DFT results

Compound, Symmetry, Functional, Result
V5Mo4Al, P4/mmm, r2SCAN+rVV10, unit cell volume (Z = 1) 142.7 Å³
CdS, I4₁md, DFT-PBE, cell volume (Z = 4) 168.6 Å³
CaO₆SnTi₂, P4/mmm, revPBE, conventional cell volume 122.3 Å³; number of formula units Z 1
LiNbO3-type MgO₃Sn, -, DFT (r2SCAN), "conventional cell volume (hexagonal axes, 30 atoms) 333.8 Å³"
rock-salt NZr, Fm3̄m, LAK, conventional cell volume 98.87 Å³; number of atoms in the cell 8
NbO₈Ta₂V, Cmmm, CHGNet 0.3.0 (machine-learned potential), unit cell volume (Z = 2) 290.5 Å³
Al₂CS, R3m, DFT-PBEsol, volume of the unit cell (hexagonal axes) 185.4 Å³; number of atoms in the cell 12
CuKS, Pnma, r2SCAN+rVV10, volume of the conventional unit cell (12 atoms) 341.4 Å³; volume per atom 28.45 Å³